First-principles data

Q: What does DFT (r2SCAN) give for BeCdGe2As4 (space group I-4, No. 82) (600 K)?
A: The lattice component of thermal conductivity (κ_l) is 6.4 W/(m K), the isotopically pure lattice thermal conductivity is 6.4 W/(m K), the lattice thermal conductivity at a grain size of 100 nm is 3.2 W/(m K), the phonon thermal diffusivity D_ph is 3.5 mm²/s, the isochoric heat capacity Cv is 1.80 MJ/(m³ K) and the heat-capacity-weighted mean anharmonic linewidth relative to frequency (%) is 1.7.

Q: What does r2SCAN+rVV10 give for Ag3TaTe4 (space group P-43m, No. 215) (300 K)?
A: The lattice component of thermal conductivity (κ_l) is 2.3 W/(m K), the isotopically pure lattice thermal conductivity is 2.4 W/(m K), the lattice thermal conductivity at a grain size of 100 nm is 1.2 W/(m K), the phonon thermal diffusivity D_ph is 1.9 mm²/s, the isochoric heat capacity Cv is 1.25 MJ/(m³ K) and the heat-capacity-weighted mean anharmonic linewidth relative to frequency (%) is 2.1.

Q: What does DFT (r2SCAN) give for Ba2YBiO6 (space group C2/m, No. 12) (300 K)?
A: The lattice thermal conductivity κ_L in the a direction is 1.5 W/(m K), the phonon thermal conductivity along b is 1.7 W/(m K) and the lattice thermal conductivity along the c axis is 1.8 W/(m K).

Task: estimate the DFT (r2SCAN) result for HoMoO4F (space group P2_1/c, No. 14) (300 K).
Answer: lattice thermal conductivity κ_L in the a direction 2.7 W/(m K), phonon thermal conductivity along b 2.3 W/(m K) and lattice thermal conductivity along the c axis 3.0 W/(m K)

Q: What does DFT (r2SCAN) give for Sr3Pt2O6 (space group C2/c, No. 15) (300 K)?
A: The lattice component of thermal conductivity (κ_l) is 4.7 W/(m K), the isotopically pure lattice thermal conductivity is 4.7 W/(m K), the lattice thermal conductivity at a grain size of 100 nm is 3.5 W/(m K), the phonon thermal diffusivity D_ph is 2.0 mm²/s, the isochoric heat capacity Cv is 2.35 MJ/(m³ K) and the heat-capacity-weighted mean anharmonic linewidth relative to frequency (%) is 1.5.

Q: What does DFT (r2SCAN) give for Sm3MnAlS7 (space group P6_3, No. 173) (300 K)?
A: The lattice component of thermal conductivity (κ_l) is 1.9 W/(m K), the isotopically pure lattice thermal conductivity is 1.9 W/(m K), the lattice thermal conductivity at a grain size of 100 nm is 1.3 W/(m K), the phonon thermal diffusivity D_ph is 1.1 mm²/s, the isochoric heat capacity Cv is 1.74 MJ/(m³ K) and the heat-capacity-weighted mean anharmonic linewidth relative to frequency (%) is 2.4.

Task: estimate the DFT (r2SCAN) result for Cu3VTe2S2 (space group Cmm2, No. 35) (600 K).
Answer: lattice component of thermal conductivity (κ_l) 3.5 W/(m K), isotopically pure lattice thermal conductivity 3.5 W/(m K), lattice thermal conductivity at a grain size of 100 nm 2.1 W/(m K), phonon thermal diffusivity D_ph 2.0 mm²/s, isochoric heat capacity Cv 1.80 MJ/(m³ K) and heat-capacity-weighted mean anharmonic linewidth relative to frequency (%) 5.0

Q: What does r2SCAN+rVV10 give for W3MoS8 (space group P-6m2) (at 300 K)?
A: The lattice component of thermal conductivity (κ_l) is 120 W/(m K), the isotopically pure lattice thermal conductivity is 160 W/(m K), the lattice thermal conductivity at a grain size of 100 nm is 30 W/(m K), the phonon thermal diffusivity D_ph is 64 mm²/s, the isochoric heat capacity Cv is 1.93 MJ/(m³ K) and the heat-capacity-weighted mean anharmonic linewidth relative to frequency (%) is 0.14.